First-principles data

Crystal  Space group  Method  Remark  Result
Tl$_2$SiS$_3$  P$\bar{1}$  r²SCAN+rVV10  -  net moment 0.00 μB/formula unit
Ba$_2$TaO$_5$  Immm  r²SCAN  -  magnetic moment 1.00 μB per formula unit
BaTaNbO6  P63  GGA-PBEsol  -  total spin moment per formula unit 0.00 μB
Tl$_2$YUS$_4$  P2/m  r²SCAN+rVV10  -  magnetic moment 0.00 μB/formula unit
Mn4CuZnN2  Amm2  r²SCAN  -  net moment per formula unit 0.00 μB
Mg$_{13}$Zn$_5$Te$_6$O$_{36}$  P1  r²SCAN  -  magnetic moment per formula unit 0.00 μB
SbVSe$_4$  P$\bar{6}$m2  MS2  another spin order may be lower  net magnetisation per formula unit 1.01 μ_B
Cr5Fe  Cmmm  EV93  -  total spin moment 2.17 μB/formula unit
LiHgTa2O6  R-3  r²SCAN+rVV10  -  magnetic moment 0.00 μB/formula unit
ZrTa$_2$O$_7$  Pnna  r²SCAN+rVV10  -  total spin moment per formula unit 0.00 μB
Mn4Ga3Ge  R3  r²SCAN  -  net magnetisation per formula unit 0.00 μ_B
K$_2$Cu$_8$S$_7$  I$\bar{4}$m2  r²SCAN  -  net moment 0.00 μB/formula unit
HgP$_4$  P$\bar{3}$m1  r²SCAN+D4  -  net magnetic moment 0.00 μB per formula unit
Cd$_{12}$Zn$_3$SnSe$_{16}$  I$\bar{4}$3m  r²SCAN+rVV10  -  magnetic moment 0.00 μB/formula unit
La$_2$MnReIn$_{10}$  I4/mmm  r²SCAN  another spin order may be lower  magnetic moment 3.05 μB per formula unit
MnFe$_2$Pt$_4$Ni$_5$  Pmmm  GGA-PBEsol  another spin order may be lower  net magnetic moment 14.20 μB per formula unit
TiPtCoAl  F$\bar{4}$3m  HSE  not the ground state  net moment per formula unit 2.0 μB
ZnBeO$_2$  Pna2$_1$  HSEsol  -  net magnetisation per formula unit 0.00 μ_B
inverse spinel CuFe$_2$O$_4$  Imma  r²SCAN+D3  D3 may have made this false  total magnetic moment per formula unit 1.00 μB
BeAl$_2$Si$_3$O$_{10}$  P$\bar{1}$  r²SCAN  -  total spin moment 0.00 μB/formula unit
MoFeP  P2$_1$/m  r²SCAN  -  magnetic moment per formula unit 0.00 μB
Co$_7$Mn$_2$Se$_8$  R3m  r²SCAN  -  magnetic moment per formula unit 3.00 μB
Ti$_2$Sn$_3$O$_{10}$  P$\bar{4}$2$_1$m  r²SCAN+rVV10  -  net moment 0.00 μB/formula unit
SrLa$_2$Y$_5$NiBi$_6$S$_2$  P6$_3$mc  r²SCAN+rVV10  -  total spin moment 0.00 μB/formula unit
CoRh$_4$  I4/m  SCAN  another spin order may be lower  net magnetic moment 3.43 μB per formula unit
MnHfSi  Cmcm  r²SCAN  another spin order may be lower  total magnetic moment per formula unit 2.14 μB
Ba$_3$ZnAl$_4$  Pmmn  r²SCAN  -  total magnetic moment 0.00 μB per formula unit
Cs$_2$KMoBrF$_5$  I4mm  r²SCAN+D3(BJ)-ATM  another spin order may be lower  net magnetisation per formula unit 3.0 μ_B
YPt$_2$Si$_2$  P4/nmm  r²SCAN  -  total magnetic moment 0.00 μB/formula unit
TlMnSe$_2$  P$\bar{3}$m1  r²SCAN  -  net magnetic moment 4.02 μB/formula unit
KBaTi$_2$O$_6$  Fm$\bar{3}$m  PBEsol+SOC  -  magnetic moment 0.12 μB/formula unit
TaNi$_7$  C2/m  PBEsol+SOC  another spin order may be lower  magnetic moment 0.56 μB per formula unit